Simulation summary

According to DFT (PBE), GaBP2 in P3m1 has a mean electron mass of 0.33 electron masses.
According to DFT (PBEsol), LiF (lithium fluoride) has a mean electron mass of 0.88 electron masses.
According to DFT (PBEsol), monoclinic YNbO$_{4}$ (yttrium niobate) in P2/c has a mean electron mass of 1.81 electron masses.
Measurements on AlAs (F-43m) find an electron mass of 0.71 m_e (low temperature). According to DFT (PBEsol), zinc-blende AlAs in F-43m has a mean electron mass of 0.31 electron masses.
At the DFT (LDA) level, hexagonal cesium magnesium chloride (+1% (0001) biaxial strain) shows a mean electron mass of 0.34 electron masses.
At the DFT (r2SCAN) level, CaBe2AsP in C2/m shows a mean electron mass of 0.44 electron masses.
According to DFT (r2SCAN), monoclinic ordered Ta$_{0.5}$Nb$_{0.5}$O$_{2}$Br in Pm has a mean electron mass of 0.70 electron masses.
According to SCAN, GeH2HgO4 in Pmc2_1, orthorhombic has a mean electron mass of 0.24 electron masses.
At the DFT (PBEsol) level, calcite lutetium borate shows a mean electron mass of 0.47 electron masses.
According to vdW-DF-cx, rock-salt NaBr in Fm-3m has a mean electron mass of 0.33 electron masses.
According to DFT (r2SCAN), tetragonal double perovskite strontium zinc tungstate has a mean electron mass of 2.01 electron masses.
At the DFT (PBE) level, antifluorite potassium telluride (-2% (001) biaxial strain) shows a mean electron mass of 0.29 electron masses.
Experimentally, ZnS (F-43m) has an electron mass of 0.34 m_e (cubic). According to revPBE+D3(BJ), zinc-blende ZnS in F$\bar{4}$3m has a mean electron mass of 0.18 electron masses.
In experiments on unstrained GaP (zincblende, F-43m), the electron mass is 0.35 m_e. According to DFT (PBE), zinc-blende GaP in F-43m (-0.75% biaxial strain in the (001) plane) has a mean electron mass of 0.32 electron masses.
At the r2SCAN, without spin-orbit coupling level, tetragonal Li$_{4}$CaN$_{2}$ in I4$_{1}$/amd shows a mean electron mass of 0.34 electron masses.
At the optB88-vdW level, tetragonal B$_{3}$N$_{2}$P in I$\bar{4}$m2 shows a mean electron mass of 0.43 electron masses.
At the DFT (PBEsol) level, orthorhombic HInO$_{2}$ in Pmn2$_{1}$ shows a mean electron mass of 0.24 electron masses.
According to DFT (r2SCAN), rhombohedral K$_{2}$Pb$_{2}$O$_{3}$ in R32 has a mean electron mass of 0.57 electron masses.
At the DFT (r2SCAN) level, trigonal InB$_{2}$N$_{3}$ in P3m1 shows a mean electron mass of 0.34 electron masses.
According to DFT (PBEsol), AlN (aluminum nitride) (+3% (0001) biaxial strain) has a mean electron mass of 0.28 electron masses.
At the PBE+D3 level, tetragonal GaAl$_{2}$P$_{2}$As in I$\bar{4}$m2 (remark: doubtful) shows a mean electron mass of 0.34 electron masses.
According to DFT (r2SCAN), Ca2TiO4 in Pbam has a mean electron mass of 2.36 electron masses.
At the DFT (PBE) level, trigonal ordered In$_{0.5}$Al$_{0.5}$P in P3m1 (-3% (0001) biaxial strain) shows a mean electron mass of 0.36 electron masses.
At the PBEsol+D3(BJ) level, trigonal ordered Hg$_{0.5}$Zn$_{0.5}$S in P3m1 shows a mean electron mass of 0.06 electron masses.